GaNiTa in F-43m, at 600 K
functional: r2SCAN
median mean free path Λ of thermal energy carriers: 72 nm
median velocity of the phonons responsible for heat conduction: 2.9 km/s
median heat-carrier lifetime: 22 ps

W3Ti2 in R-3m, +2% biaxial strain in the (0001) plane
functional: LDA
volume per atom: 15.6 Å^3/atom

CdAg2SiTe2Se2 in C2
functional: HSE06 + SOC
intrinsic electrical conductivity in the most conductive direction divided by the relaxation time at 600 K: 3.5e-05 ×10¹⁸ per Ω m s
intrinsic electrical conductivity in the most conductive direction divided by the relaxation time at 900 K: 0.0035 ×10¹⁸ per Ω m s
undoped σ/τ along the second-best conducting axis at 600 K: 3.4e-05 ×10¹⁸ per Ω m s
undoped σ/τ along the second-best conducting axis at 900 K: 0.0034 ×10¹⁸ per Ω m s
smallest principal value of intrinsic σ/τ at 600 K: 3e-05 ×10¹⁸ per Ω m s
smallest principal value of intrinsic σ/τ at 900 K: 0.0030 ×10¹⁸ per Ω m s

Sc2CuSi in Amm2
functional: r2SCAN
electric field gradient (EFG) Vzz at copper nuclei: 2.87 ×10²¹ V/m²
Cu quadrupolar asymmetry parameter ηQ: 0.32
modulus of the copper nuclear quadrupole coupling e²Qq/h: 15.3 MHz
Cu NQR frequency ν_NQR (highest line): 7.76 MHz
electric field gradient (EFG) Vzz at silicon nuclei: -0.41 ×10²¹ V/m²
Si quadrupolar asymmetry parameter ηQ: 0.47

ZrIn3Sc2CuNa4S12 in P21/m
functional: r2SCAN+rVV10
bulk elastic modulus: 57 GPa

In3Au2Ba in C2/m
functional: r2SCAN
electronic density of states N(EF) with SO coupling: 0.38 per eV per atom

Ti4ZrN in C2/c
functional: r2SCAN
mean ε2 over 800–2500 nm (interband only, no Drude term): 45

Lu2RuRh in Fm-3m
functional: r2SCAN
interband contribution to ε2 at 3 eV: 7.5
interband contribution to ε2 at 5 eV: 15

La12GeSi6 in Im-3
functional: r2SCAN
Si quadrupolar asymmetry parameter ηQ: 0.00

Zn2Ca3Sb4 in C2/m
functional: r2SCAN+rVV10
lightness (L*): 72
a* coordinate in CIELAB color space: -1
b*: -4
CIELAB chroma: 4

ordered RbNa0.5Li0.5S in Ibam
functional: r2SCAN+rVV10
modulus of the sodium nuclear quadrupole coupling e²Qq/h: 1.95 MHz
Na NQR frequency ν_NQR (highest line): 1.07 MHz
electric field gradient (EFG) Vzz at lithium nuclei: -0.051 ×10²¹ V/m²
Li quadrupolar asymmetry parameter ηQ: 0.86
modulus of the lithium nuclear quadrupole coupling e²Qq/h: 0.049 MHz
Li NQR frequency ν_NQR (highest line): 0.027 MHz

PNF2 in Cmc21, (110) face, outermost layer F, subsurface F and P, from the bulk band edges
functional: r2SCAN+rVV10
surface IP: 7.93 eV

YbB2C in P42/mbc
functional: r2SCAN
C11: 457 GPa
C12: 109 GPa
C13: 43.6 GPa
C33: 254 GPa
C44: 110 GPa
C66: 167 GPa

ordered Hf1.5Zr0.5N in P-3m1
functional: r2SCAN
DOS(EF): 0.72 per eV per atom

NiFe3Sn2(PO4)6 in R3
functional: r2SCAN+U
formation energy from the elements: -2.13 eV atom⁻¹

a-SiO2–B2O3–ZrO2 (67.1 mol% SiO2, 22 mol% B2O3, 11 mol% ZrO2)
functional: r2SCAN+rVV10
remark: a learned potential made the glass; this method failed its lab check; its conductivities tend to be low
AF thermal conductivity at 600 K: 0.819 W m⁻¹ K⁻¹